Calculated properties

Q: What does r2SCAN give for Ca5Pu3N8 [R-3m]?
A: The size of the spin moment per plutonium atom with spin-orbit interaction included is 3.11 μ_B, the size of the spin moment per nitrogen atom with spin-orbit interaction included is 0.15 μ_B and the total spin moment (SOC included) is 9.54 μB per formula unit.

Q: What does r2SCAN+rVV10 give for FrCeCdTe3 [Cmcm]?
A: The size of the spin moment per cerium atom with spin-orbit interaction included is 1.04 μ_B.

Q: What does r2SCAN+U give for Ce2SiO4Te [Pbcm]?
A: The size of the spin moment per cerium atom with spin-orbit interaction included is 0.95 μ_B and the total spin moment (SOC included) is 1.98 μB per formula unit.

Task: estimate the r2SCAN result for RhPt2Zn [P4/mmm].
Answer: size of the spin moment per rhodium atom with spin-orbit interaction included 0.91 μ_B and size of the spin moment per platinum atom with spin-orbit interaction included 0.23 μ_B

Q: What does r2SCAN+rVV10 give for CuOsCl6 [C2/m]?
A: The size of the spin moment per copper atom with spin-orbit interaction included is 0.58 μ_B and the size of the spin moment per osmium atom with spin-orbit interaction included is 1.02 μ_B.

Q: What does r2SCAN give for KPuO2(NO3)3 [C2/c]?
A: The size of the spin moment per plutonium atom with spin-orbit interaction included is 1.53 μ_B and the total spin moment (SOC included) is 1.91 μB per formula unit.

Q: What does r2SCAN+U give for Ra2NpO2(PO4)2 [C2/m]?
A: The size of the spin moment per neptunium atom with spin-orbit interaction included is 0.75 μ_B and the total spin moment (SOC included) is 0.94 μB per formula unit.

Task: estimate the r2SCAN result for Fe3Ir [Immm].
Answer: size of the spin moment per iron atom with spin-orbit interaction included 3.00 μ_B, size of the spin moment per iridium atom with spin-orbit interaction included 0.80 μ_B and total spin moment (SOC included) 9.44 μB per formula unit

Q: What does r2SCAN+U+rVV10 give for CoSb2O3Br2 [P-1]?
A: The size of the spin moment per cobalt atom with spin-orbit interaction included is 2.55 μ_B.

Task: estimate the r2SCAN+U result for Cs2SrU2O7 [I4/mmm].
Answer: size of the spin moment per uranium atom with spin-orbit interaction included 0.80 μ_B

Task: estimate the r2SCAN result for Eu3Sb5O12 [I-43m].
Answer: size of the spin moment per europium atom with spin-orbit interaction included 5.93 μ_B and total spin moment (SOC included) 17.93 μB per formula unit

Q: What does r2SCAN give for PdUSe3 [Pnma]?
A: The size of the spin moment per uranium atom with spin-orbit interaction included is 1.88 μ_B and the total spin moment (SOC included) is 1.89 μB per formula unit.

Task: estimate the r2SCAN result for Ti5MnSb2 [I4/mcm].
Answer: size of the spin moment per titanium atom with spin-orbit interaction included 0.34 μ_B, size of the spin moment per manganese atom with spin-orbit interaction included 2.62 μ_B and total spin moment (SOC included) 1.31 μB per formula unit

Q: What does r2SCAN give for Cu2NiSnS4 [P1]?
A: The size of the spin moment per nickel atom with spin-orbit interaction included is 1.22 μ_B.

Task: estimate the r2SCAN result for FeNiPdPt [I-4m2].
Answer: size of the spin moment per iron atom with spin-orbit interaction included 3.40 μ_B, size of the spin moment per nickel atom with spin-orbit interaction included 0.87 μ_B, size of the spin moment per palladium atom with spin-orbit interaction included 0.36 μ_B, size of the spin moment per platinum atom with spin-orbit interaction included 0.43 μ_B and total spin moment (SOC included) 4.85 μB per formula unit

Q: What does r2SCAN+rVV10 give for TlHg2TcF6 [P21/m]?
A: The size of the spin moment per technetium atom with spin-orbit interaction included is 1.69 μ_B.

Q: What does r2SCAN give for Sc2NiPt9 [P4/mmm]?
A: The size of the spin moment per nickel atom with spin-orbit interaction included is 1.21 μ_B.

Q: What does r2SCAN give for TiV4W3 [P4/mmm]?
A: The size of the spin moment per titanium atom with spin-orbit interaction included is 0.54 μ_B, the size of the spin moment per vanadium atom with spin-orbit interaction included is 0.43 μ_B and the total spin moment (SOC included) is 2.26 μB per formula unit.

Task: estimate the r2SCAN+rVV10 result for Rb3InNp3S8 [R-3m].
Answer: size of the spin moment per neptunium atom with spin-orbit interaction included 3.27 μ_B and total spin moment (SOC included) 10.61 μB per formula unit

Q: What does r2SCAN give for Pd9Cu2Te [P4/mmm]?
A: The size of the spin moment per palladium atom with spin-orbit interaction included is 0.06 μ_B and the total spin moment (SOC included) is 0.55 μB per formula unit.

Q: What does r2SCAN+U give for WO(PO4) [P2_12_12_1]?
A: The size of the spin moment per tungsten atom with spin-orbit interaction included is 0.39 μ_B and the total spin moment (SOC included) is 0.97 μB per formula unit.

Task: estimate the r2SCAN+rVV10 result for Ce2AuS4 [C2/m].
Answer: size of the spin moment per cerium atom with spin-orbit interaction included 0.57 μ_B

Task: estimate the r2SCAN result for TiCoRhSn [F-43m].
Answer: size of the spin moment per cobalt atom with spin-orbit interaction included 1.65 μ_B, size of the spin moment per rhodium atom with spin-orbit interaction included 0.32 μ_B and total spin moment (SOC included) 2.00 μB per formula unit

Q: What does r2SCAN give for Ti6Pd5Sn [Immm]?
A: The size of the spin moment per titanium atom with spin-orbit interaction included is 0.70 μ_B.

Q: What does r2SCAN give for Sr5Ir3O12 [P-62m]?
A: The size of the spin moment per iridium atom with spin-orbit interaction included is 0.65 μ_B and the total spin moment (SOC included) is 1.51 μB per formula unit.

Q: What does r2SCAN+U+rVV10 give for RbSn2VF8 [P-1]?
A: The size of the spin moment per vanadium atom with spin-orbit interaction included is 1.52 μ_B and the total spin moment (SOC included) is 2.00 μB per formula unit.

Task: estimate the r2SCAN result for NaBa3RuIrO9 [P6_3mc].
Answer: size of the spin moment per ruthenium atom with spin-orbit interaction included 1.31 μ_B, size of the spin moment per iridium atom with spin-orbit interaction included 0.96 μ_B and total spin moment (SOC included) 0.12 μB per formula unit

Task: estimate the r2SCAN+rVV10 result for CsAgMnTe3 [P2_1/m].
Answer: size of the spin moment per manganese atom with spin-orbit interaction included 3.80 μ_B and total spin moment (SOC included) 3.19 μB per formula unit

Q: What does r2SCAN give for EuZnSbF [P4/nmm]?
A: The size of the spin moment per europium atom with spin-orbit interaction included is 6.71 μ_B.

Task: estimate the r2SCAN result for Hf2FeRu [P4/mmm].
Answer: size of the spin moment per iron atom with spin-orbit interaction included 1.16 μ_B

Task: estimate the r2SCAN result for Mn2Au6Al [P4_2/mnm].
Answer: size of the spin moment per manganese atom with spin-orbit interaction included 4.19 μ_B

Task: estimate the r2SCAN result for BaPuTiO6 [P-31c].
Answer: size of the spin moment per plutonium atom with spin-orbit interaction included 1.84 μ_B and total spin moment (SOC included) 1.81 μB per formula unit